We ran r2SCAN+rVV10 on ScTiNi2Sn2 (#160) and found that its cell volume (hexagonal axes) is 323.8 Å³, its number of atoms in the cell is 18 and its volume per atom is 17.99 Å³.

We ran r2SCAN+rVV10 on HfTe2O8 (#4) and found that its unit cell volume (22 atoms) is 256.7 Å³ and its volume per atom is 11.67 Å³.

We ran PET-OMAD-S (machine-learned potential) on chalcopyrite AlGaN2 and found that its conventional cell volume is 174.8 Å³, its number of formula units Z is 4 and its volume per atom is 10.93 Å³.

We ran hybrid DFT (HSE06) on Zn8In7AlS16Cl8 (P2) and found that its unit-cell volume is 998.8 Å³ and its number of atoms in the cell is 40.

When A15 Zr3Au (Pm-3n) is calculated with hybrid DFT (HSE06), the unit cell volume (8 atoms) is 166.7 Å³.

We ran MACE-MPA-0 (machine-learned potential) on Y4AgHg2In (R-3m) and found that its cell volume (hexagonal axes) is 616.9 Å³, its number of formula units Z is 3 and its volume per atom is 25.71 Å³.

When Ba2Tm2Zn8O13 (#8) is calculated with hybrid DFT (HSE06), the cell volume (50 atoms) is 706.5 Å³ and the volume per atom is 14.13 Å³.

We ran DFT (r2SCAN) on BaP10 (#36) and found that its cell volume (44 atoms) is 1011 Å³.